Simulation summary

r2SCAN gives TaVNb2O10 [Cm] a unit cell volume of 371.3 Å³ and a number of atoms in the cell of 28.
HSE06+D3 gives monoclinic ordered SiTe₁.₅S₀.₅ [#8] (remark: doubtful: it relaxed to a cell whose proportions differ from the given one's by over 8%) a unit cell volume (12 atoms) of 421.2 Å³ and a volume per atom of 35.10 Å³.